DFT results

With DFT-PBE, we obtain for neutral v_S (next to 3 Al and 1 Ga) in GaAlS₃ [No. 12] (supercell size: 30 atoms) an average outward movement of the atoms coordinating the defect site of -0.004 Å and a maximum change in position of a host atom of 0.897 Å.

With DFT-PBEsol, we obtain for neutral Se_Te (site 2 of 4) in Zn₃SeTe₂ [No. 156] (supercell size: 36 atoms) an average outward movement of the atoms coordinating the defect site of -0.132 Å and a maximum change in position of a host atom of 0.135 Å.

With DFT-PBEsol, we obtain for a neutral S vacancy (site 2 of 5) in CdZn4S5 [Cm] (30-atom cell) an average outward movement of the atoms coordinating the defect site of -0.238 Å and a maximum change in position of a host atom of 0.589 Å.

Calculations on neutral v_Ir in IrNiSi₂ [No. 25] (supercell size: 32 atoms) with DFT-PBEsol yield an average outward movement of the atoms coordinating the defect site of -0.060 Å and a maximum change in position of a host atom of 0.108 Å.